Computed values

With r2SCAN meta-GGA, we obtain for Er2FeSi2 (space group C2/m) a D(EF) of 0.36 per eV per atom.